DFT results

Calculations on PdBaTe (I4_1md) with DFT (r2SCAN) yield a cell volume (12 atoms) of 355.0 Å³. Calculations on Co3Mn (P4/mmm) with SevenNet-l3i5 (machine-learned potential) yield a unit cell volume (Z = 1) of 40.72 Å³. Calculations on CuRb5O2S (P4/mmm) with r²SCAN+rVV10 yield a unit-cell volume (Z = 1) of 267.8 Å³. Calculations on Hf3ScC2S2 (P3m1) with r²SCAN+SOC yield a unit cell volume (Z = 1) of 119.5 Å³. With r²SCAN+rVV10, we obtain for K5As2O4N9 (P1) a volume of the unit cell (Z = 1) of 344.0 Å³. Calculations on IrCu2 (Cmcm) with DFT-PBEsol yield a unit-cell volume (Z = 4) of 149.2 Å³ and a volume per atom of 12.43 Å³. With DFT-PBEsol, we obtain for Ni2PtZrSi4 (Pm) a unit cell volume of 112.0 Å³, a number of formula units Z of 1 and a volume per atom of 14.00 Å³. Calculations on IrAgK2Cl6 (P-3m1) with PET-OMat-S (machine-learned potential) yield a conventional cell volume (10 atoms) of 294.8 Å³. Calculations on RhY2As (Amm2) with DFT (r2SCAN) yield a unit-cell volume of 175.3 Å³ and a number of atoms in the cell of 8. Calculations on MoMnO4 (Cmmm) with DFT-PBEsol yield a volume of the unit cell (Z = 2) of 119.6 Å³ and a volume per atom of 9.970 Å³. Calculations on Te4O9 (P-3) with HSE06+D3 yield a volume of the conventional unit cell (26 atoms) of 381.2 Å³. With MACE-MPA-0 (machine-learned potential), we obtain for HfZrPb2O6 (Pmm2) a cell volume V (10 atoms) of 148.8 Å³ and a volume per atom of 14.88 Å³.